NpAu2Pb [Fm-3m] / r2SCAN / ΔHf -0.5 eV per atom